Q: What does BEEF-vdW give for AuHg4 (I4/m)?
A: The volume of the conventional unit cell (10 atoms) is 289.0 Å³.

Task: estimate the r2SCAN+D4 result for tetragonal Li3PSe4 (I-42m).
Answer: unit cell volume 362.3 Å³, number of atoms in the cell 16 and volume per atom 22.65 Å³

Task: estimate the r2SCAN result for tetragonal calcium chromium molybdenum oxide Ca2CrMoO8 (I-4m2) (remark: doubtful).
Answer: unit cell volume (24 atoms) 345.2 Å³ and volume per atom 14.39 Å³

Q: What does r2SCAN+rVV10 give for C36N2S5 (C2)?
A: The volume of the conventional unit cell is 928.8 Å³, the number of formula units Z is 2 and the volume per atom is 10.80 Å³.

Task: estimate the r2SCAN+rVV10 result for hexagonal ytterbium nickel phosphide Yb2Ni12P7 (P-6).
Answer: volume of the unit cell (Z = 1) 251.2 Å³ and volume per atom 11.96 Å³

Task: estimate the r2SCAN result for tetragonal cobalt nickel zinc nitride Co2NiZnN (P4/mmm).
Answer: unit cell volume 52.04 Å³ and number of formula units Z 1

Task: estimate the r2SCAN result for tetragonal La5Cu4Zn intermetallic (P4/mmm).
Answer: unit cell volume 247.1 Å³ and number of formula units Z 1

Q: What does BLYP+D3(BJ) give for tetragonal aluminum indium gallium nitride Al2InGaN4 (I-4)?
A: The volume of the unit cell (16 atoms) is 192.0 Å³.

Task: estimate the r2SCAN result for cubic osmium iron silicide Os2FeSi (Fm-3m).
Answer: unit cell volume 206.4 Å³ and number of formula units Z 4

Task: estimate the r2SCAN+rVV10 result for orthorhombic lead iodide PbI2 (Pbcn).
Answer: unit cell volume 528.0 Å³ and number of atoms in the cell 12

Task: estimate the GFN1-xTB (tight binding) result for monoclinic indium gallium aluminum nitride In5GaAl2N8 (Cm).
Answer: cell volume V 492.4 Å³ and number of formula units Z 2

Task: estimate the r2SCAN result for LuPb2TaO6 (P4/mmm).
Answer: conventional cell volume (Z = 1) 143.4 Å³

Q: What does SCAN give for tetragonal sodium copper mercury telluride NaCuHgTe2 (P-4m2)?
A: The volume of the conventional unit cell (5 atoms) is 139.5 Å³.

Task: estimate the r2SCAN+rVV10 result for hexagonal Tl3OBr (P63/mmc).
Answer: conventional cell volume 265.1 Å³ and number of atoms in the cell 10

Task: estimate the r2SCAN result for HgZn2SeTe2 (C222).
Answer: volume of the unit cell 311.0 Å³, number of formula units Z 2 and volume per atom 25.91 Å³

Q: What does r2SCAN give for monoclinic palladium gold gallium oxide Pd2AuGaO5 (P21/m)?
A: The cell volume (Z = 8) is 887.8 Å³.

Task: estimate the GFN1-xTB (tight binding) result for the indium phosphide InP.
Answer: cell volume 213.3 Å³, number of atoms in the cell 8 and volume per atom 26.66 Å³

Task: estimate the HSE06+D3(BJ) result for TiHf3SSe7 (P3m1).
Answer: unit cell volume 268.8 Å³ and number of atoms in the cell 12

Q: What does MS-PBEl give for tetragonal sodium scandium gallium sulfide Na2ScGaS4 (I-4)?
A: The unit cell volume is 413.8 Å³ and the number of atoms in the cell is 16.

Q: What does r2SCAN give for tetragonal beryllium mercury lead sulfide BeHgPb2S4 (P-42m)?
A: The conventional cell volume (Z = 1) is 211.2 Å³.

Q: What does SevenNet-l3i5+D3(BJ) (machine-learned potential) give for monoclinic Sn3GeSi2N8 (Pm)?
A: The conventional cell volume (14 atoms) is 192.7 Å³ and the volume per atom is 13.77 Å³.

Q: What does PBE give for hexagonal CaCdAsCl (P-6m2)?
A: The conventional cell volume is 119.2 Å³ and the number of atoms in the cell is 4.

Task: estimate the PBEsol result for Ta4V2C3N3 (P-62m).
Answer: unit cell volume (Z = 1) 122.7 Å³

Q: What does r2SCAN+D4 give for Bi4GeTe4 (P-3m1)?
A: The unit cell volume (9 atoms) is 299.8 Å³.

Q: What does PET-OMat-S (machine-learned potential) give for L12 ScAl3?
A: The conventional cell volume is 69.18 Å³ and the number of formula units Z is 1.

Task: estimate the r2SCAN result for Hg2Cd2S3Te (R3m).
Answer: cell volume V (hexagonal axes) 669.5 Å³, number of formula units Z 3 and volume per atom 27.90 Å³

Q: What does rev-vdW-DF2 give for trigonal tin platinum sulfide SnPtS4 (P3m1)?
A: The unit cell volume is 126.5 Å³, the number of formula units Z is 1 and the volume per atom is 21.09 Å³.

Q: What does PET-OMat-S (machine-learned potential) give for orthorhombic lithium iron oxide Li2FeO4 (Cmcm) (remark: not the ground state)?
A: The conventional cell volume (Z = 4) is 305.3 Å³ and the volume per atom is 10.90 Å³.

Task: estimate the PBE result for wurtzite AlN (P63mc).
Answer: volume of the conventional unit cell (4 atoms) 42.81 Å³

Task: estimate the HSE06 result for rhombohedral BaLaNO (R3m).
Answer: unit cell volume (hexagonal axes, Z = 3) 237.4 Å³

Q: What does r2SCAN give for Gd3Sc2Al3O12 garnet?
A: The unit cell volume is 1920 Å³ and the number of atoms in the cell is 160.

Task: estimate the r2SCAN+U result for cubic strontium tantalum molybdenum oxide Sr2TaMoO6 (Fm-3m).
Answer: unit cell volume (Z = 4) 531.6 Å³ and volume per atom 13.29 Å³